Calculated properties

compound; symmetry; method; result
Cs3BaCa2I9; P-3m1; r2SCAN+rVV10; "abs(C_Q) for Ca 0.052 MHz; highest-frequency Ca NQR line 0.011 MHz"
Ti4GaAl; P4/mmm; DFT (r2SCAN); "abs(C_Q) for Al 2.76 MHz; highest-frequency Al NQR line 0.829 MHz"
Ba2IrCuN; #123; r2SCAN+rVV10; "abs(C_Q) for Cu 4.52 MHz; highest-frequency Cu NQR line 2.26 MHz; zz component of the N electric-field-gradient tensor in its principal axis system -4.16 ×10²¹ V/m²; N-site field-gradient asymmetry parameter 0.00; abs(C_Q) for N 2.06 MHz; highest-frequency N NQR line 1.54 MHz"
Y3Ga3AlGe2; #189; DFT (r2SCAN); "abs(C_Q) for Ge 55.2 MHz; highest-frequency Ge NQR line 9.21 MHz"
Sr2CoMoO6; #14; r2SCAN+U; "abs(C_Q) for Co 104 MHz; highest-frequency Co NQR line 22.3 MHz; zz component of the Mo electric-field-gradient tensor in its principal axis system 0.66 ×10²¹ V/m²; Mo-site field-gradient asymmetry parameter 0.42; abs(C_Q) for Mo 0.350 MHz; highest-frequency Mo NQR line 0.102 MHz"
BaAsS2; #5; r2SCAN+rVV10; "abs(C_Q) for As 148 MHz; highest-frequency As NQR line 76.6 MHz"
Ra2CrTaO6; #225; r2SCAN+U; "abs(C_Q) for O 3.25 MHz; highest-frequency O NQR line 0.974 MHz"
Ca2Sc2Sn2O; #139; DFT (r2SCAN); "abs(C_Q) for Sc 8.92 MHz; highest-frequency Sc NQR line 1.85 MHz; zz component of the Sn electric-field-gradient tensor in its principal axis system -1.61 ×10²¹ V/m²; Sn-site field-gradient asymmetry parameter 0.00; zz component of the O electric-field-gradient tensor in its principal axis system -0.18 ×10²¹ V/m²; O-site field-gradient asymmetry parameter 0.00"
Ti2CuZn5; #139; DFT (r2SCAN); "abs(C_Q) for Cu 0.562 MHz; highest-frequency Cu NQR line 0.281 MHz"
GdMoO4Cl; C2/m; DFT (r2SCAN); "abs(C_Q) for Mo 3.96 MHz; highest-frequency Mo NQR line 1.18 MHz; zz component of the Cl electric-field-gradient tensor in its principal axis system 3.66 ×10²¹ V/m²; Cl-site field-gradient asymmetry parameter 0.49; abs(C_Q) for Cl 7.23 MHz; highest-frequency Cl NQR line 3.76 MHz"
ScTiNb; P4/nmm; DFT (r2SCAN); "abs(C_Q) for Ti 9.77 MHz; highest-frequency Ti NQR line 2.08 MHz; zz component of the Nb electric-field-gradient tensor in its principal axis system 2.74 ×10²¹ V/m²; Nb-site field-gradient asymmetry parameter 0.13; abs(C_Q) for Nb 21.2 MHz; highest-frequency Nb NQR line 3.52 MHz"
RbSrVF6; #74; r2SCAN+U; "abs(C_Q) for Sr 56.9 MHz; highest-frequency Sr NQR line 8.94 MHz; zz component of the V electric-field-gradient tensor in its principal axis system -5.89 ×10²¹ V/m²; V-site field-gradient asymmetry parameter 0.09; abs(C_Q) for V 7.40 MHz; highest-frequency V NQR line 1.59 MHz"
ScHf2Sn2; #127; DFT (r2SCAN); "abs(C_Q) for Hf 552 MHz; highest-frequency Hf NQR line 118 MHz; zz component of the Sn electric-field-gradient tensor in its principal axis system 8.29 ×10²¹ V/m²; Sn-site field-gradient asymmetry parameter 0.15"
Zr3PdPt2Zn2In; #38; DFT (r2SCAN); "abs(C_Q) for Zn 4.25 MHz; highest-frequency Zn NQR line 1.15 MHz; zz component of the In electric-field-gradient tensor in its principal axis system 6.10 ×10²¹ V/m²; In-site field-gradient asymmetry parameter 0.82; abs(C_Q) for In 114 MHz; highest-frequency In NQR line 17.9 MHz"
LaBi2O4Br; #123; DFT (r2SCAN); "abs(C_Q) for Bi 181 MHz; highest-frequency Bi NQR line 30.2 MHz; zz component of the O electric-field-gradient tensor in its principal axis system 7.87 ×10²¹ V/m²; O-site field-gradient asymmetry parameter 0.84; abs(C_Q) for O 4.87 MHz; highest-frequency O NQR line 1.32 MHz"
K6OCl4; #167; r2SCAN+rVV10; "abs(C_Q) for O 0.247 MHz; highest-frequency O NQR line 0.074 MHz"